Simulation summary

DFT-r2SCAN predicts that SnInLa$_4$O (#63) has an In 5p orbital occupancy per atom of 2.3, a DOS-weighted average of E − E$_F$ over occupied In 5p states of -1.17 eV, a Sn 5s orbital occupancy per atom of 1.4, a DOS-weighted average of E − E$_F$ over occupied Sn 5s states of -7.02 eV, a Sn 5p orbital occupancy per atom of 3.1 and a DOS-weighted average of E − E$_F$ over occupied Sn 5p states of -1.64 eV.
r²SCAN+rVV10 predicts that C$_4$H$_8$CdCl$_2$N$_8$ (#14) has an EFG tensor eigenvalue V$_{zz}$ for Cd of -5.56 ×10²¹ V/m², an EFG asymmetry parameter η at the Cd site of 0.20, an EFG tensor eigenvalue V$_{zz}$ for Cl of -6.38 ×10²¹ V/m², an EFG asymmetry parameter η at the Cl site of 0.29, a Cl quadrupolar coupling magnitude of 12.6 MHz and a highest Cl NQR frequency of 6.39 MHz.
DFT-r2SCAN predicts that Al$_4$Ni$_2$LaCa (#38) has a 44 component of the elastic stiffness tensor in Voigt notation of 28.6 GPa, a 55 component of the elastic stiffness tensor in Voigt notation of 40.8 GPa and a 66 component of the elastic stiffness tensor in Voigt notation of 78.3 GPa.
DFT-r2SCAN predicts that LaSi$_3$N$_5$ (#19) (remark: signs depend on the cell's orientation) has a r41 Pockels coefficient of 0.55 pm/V, a r52 Pockels coefficient of 0.52 pm/V and a r63 Pockels coefficient of 0.52 pm/V.
DFT-PBEsol predicts that POF (#92) has a computed E$_g$ (direct) of 2.385 eV.
DFT-r2SCAN predicts that ZnAl2B28 (No. 1) has an effective mass m$_n$* for electrons 25° away from [1−10] of 0.72 mₑ, an effective electron mass at 17° to the c direction of 0.82 mₑ and an effective electron mass at 14° to the b* axis of 2.2 mₑ.
r²SCAN+rVV10 predicts that C24H22CuN4O8 (P-1) has a DOS effective mass m$_d$* of the conduction band of 13 mₑ, a 300 K effective density of conduction-band states N$_C$ of 1.2e+21 per cm³, a gap to the next-higher conduction band in the same spin channel of 0.93 eV, a ΔE from CBM to opposite-spin CBM of 0.93 eV, a hole DOS effective mass of 12 mₑ and an effective valence band density of states (300 K) of 1e+21 per cm³.
r²SCAN+rVV10 predicts that tetragonal FePt (001) on top of cubic CrN (100) has a shortest nearest-neighbour distance across the interface of 1.98 Å and an interfacial dipole of 0.85 eV.
DFT-r2SCAN predicts that Cu$_5$Pt$_6$Si (#65) has a computed band gap of 0.00 eV.
r²SCAN with spin–orbit coupling predicts that electron transport in Mg$_3$PN (#127) has a maximum power factor per unit relaxation time (PF/τ) at room temperature of 7.0 ×10¹⁰ W/(m K² s), a maximum power factor per unit relaxation time (PF/τ) at 600 K of 26 ×10¹⁰ W/(m K² s) and a maximum power factor per unit relaxation time (PF/τ) at 900 K of 54 ×10¹⁰ W/(m K² s).
r²SCANh, of the electrons alone, at long wavelengths gives Zn$_3$MgSi$_3$As$_6$S (#146) a Δn of 0.003 and a n of 2.946.
DFT-r2SCAN gives Be$_2$BaN$_2$ (#140) (T/K = 600) a lattice component of thermal conductivity (κ$_l$) of 6.9 W m⁻¹ K⁻¹, an isotopically pure lattice thermal conductivity of 6.9 W m⁻¹ K⁻¹, a lattice contribution to the thermal conductivity with 100 nm grains of 6.2 W m⁻¹ K⁻¹, a lattice heat diffusivity of 2.6 mm²/s, a C$_V$ per unit volume of 2.67 MJ/(m³ K) and a heat-capacity-weighted mean anharmonic linewidth relative to frequency (%) of 3.8.
r²SCAN+rVV10 predicts that ZnSr$_3$O (#221) has a real part ε$_1$ of the complex permittivity for 633 nm light of 1.2 and an imaginary part of the relative permittivity at 633 nm of 7.1.
DFT-PBEsol predicts that Ge$_5$C (#44) has a volume per atom of 18.6 A^3/atom.
r²SCAN+rVV10 predicts that Na3PuI6 (No. 5) has a shortest Pu–I bond length of 3.10 Å and a shortest Na–I bond length of 3.15 Å.
DFT-HSE06 gives C$_{24}$H$_{26}$Br$_2$Si$_2$ (#2) a computed E$_g$ (direct) of 2.95 eV and a computed E$_g$ (with SOC) of 2.92 eV.